Computed values

CaFeO4 in I41/a by r2SCAN+rVV10 => unit cell volume 289.1 Å³, number of atoms in the cell 24
Ag<sub>2</sub>GeTe<sub>2</sub>S in Cmc2<sub>1</sub> by PET-OMat-S+D3(BJ) (machine-learned potential) => unit cell volume (24 atoms) 652.3 Å³
GaAl<sub>3</sub>ZnCdO<sub>8</sub> in R3m by DFT (PBEsol) => unit cell volume (hexagonal axes) 430.9 Å³, number of formula units Z 3, volume per atom 10.26 Å³
GdZnTl in P63/mmc by MACE-MPA-0 (machine-learned potential) => unit cell volume 140.9 Å³, number of formula units Z 2
Mg<sub>5</sub>CaSe<sub>6</sub> in P31m by MS1 => unit cell volume (Z = 1) 335.8 Å³, volume per atom 27.98 Å³
La<sub>3</sub>H<sub>3</sub>I<sub>2</sub>ClBr<sub>3</sub> in Cm by HSE06+D3(BJ) => unit cell volume 612.7 Å³, number of formula units Z 2
HfNb2Mo3 in P4/mmm by DFT (PBEsol) => unit cell volume (Z = 1) 100.4 Å³, volume per atom 16.74 Å³
Be2Zn2STe3 in Pmm2 by hybrid DFT (HSE06) => unit cell volume 185.7 Å³, number of atoms in the cell 8, volume per atom 23.21 Å³
BiZnCu in Cmcm by vdW-DF2 => unit cell volume 284.0 Å³, number of atoms in the cell 12, volume per atom 23.66 Å³
ZrMnCoPb in F-43m by DFT (PBEsol) (remark: not the ground state; doubtful: the cells may be in different spin or electronic states, so their differences needn't come from the stated change) => unit cell volume (Z = 4) 260.5 Å³
NiAg<sub>2</sub>NaF<sub>6</sub> in P1 by PBE+U => unit cell volume 143.3 Å³, number of formula units Z 1
HgNaPS<sub>4</sub> in I-4 by DFT (PBEsol) => unit cell volume 368.4 Å³, number of atoms in the cell 14, volume per atom 26.31 Å³
URuAl in P-62m by DFT (r2SCAN) => unit cell volume 165.6 Å³, number of formula units Z 3, volume per atom 18.40 Å³
Ga<sub>2</sub>Rh<sub>2</sub>Ca in Fddd by DFT (r2SCAN) => unit cell volume 767.2 Å³, number of formula units Z 8
TlMgScI2Br4 in C2 by PET-OMAD-S+D3(BJ) (machine-learned potential) => unit cell volume (Z = 2) 573.6 Å³
LaBaNO in R3m by hybrid DFT (HSE06) => unit cell volume (hexagonal axes) 236.9 Å³, number of atoms in the cell 12
CrVF7 in P21/c by r2SCAN+U+rVV10 => unit cell volume 420.1 Å³, number of atoms in the cell 36
AlGa<sub>3</sub>As<sub>3</sub>Sb in P3m1 by PET-OMAD-S (machine-learned potential) => unit cell volume 193.2 Å³, number of formula units Z 1
TiMnGeO6 in Pmn2_1, No. 31 by r2SCAN+U => unit cell volume (Z = 2) 174.2 Å³, volume per atom 9.680 Å³
Pt<sub>3</sub>Ni<sub>2</sub>La in P6/mmm by DFT (PBE) => unit cell volume 103.0 Å³, number of atoms in the cell 6
GaW<sub>3</sub>C<sub>2</sub> in P6<sub>3</sub>/mmc by CHGNet 0.3.0 (machine-learned potential) => unit cell volume (Z = 2) 151.0 Å³
AuZnIn in F-43m by DFT (r2SCAN) => unit cell volume 250.1 Å³, number of formula units Z 4
TaScN<sub>2</sub> in P6<sub>3</sub>/mmc by MACE-MPA-0 (machine-learned potential) => unit cell volume (8 atoms) 86.70 Å³, volume per atom 10.84 Å³
AlGaInSb<sub>3</sub> in P3m1 by N12 => unit cell volume (Z = 1) 183.8 Å³
NbK<sub>2</sub>Cl<sub>2</sub>Br<sub>4</sub> in C2/m by DFT (PBEsol) => unit cell volume (18 atoms) 520.8 Å³, volume per atom 28.93 Å³
MoWN<sub>2</sub> in P3m1 by DFT (r2SCAN) => unit cell volume 46.87 Å³, number of formula units Z 1
Ni<sub>16</sub>Ti<sub>6</sub>Ge<sub>7</sub> in Fm-3m by DFT-LDA => unit cell volume (116 atoms) 1384 Å³
A15 Ti3Ir in Pm-3n by r2SCAN+rVV10 => unit cell volume (Z = 2) 124.2 Å³
Al2GaAs3 in Imm2 by DFT (PBEsol) => unit cell volume (Z = 2) 273.5 Å³
Bi<sub>2</sub>Ag<sub>3</sub>K<sub>3</sub> in P-6m2 by r2SCAN+D3(BJ) => unit cell volume 243.4 Å³, number of formula units Z 1
HfGeSi in Cmcm by r2SCAN+rVV10 => unit cell volume (Z = 4) 202.1 Å³, volume per atom 16.84 Å³
Co2Pt2Ni3 in R-3m by EAM (force field) => unit cell volume (hexagonal axes) 252.7 Å³, number of formula units Z 3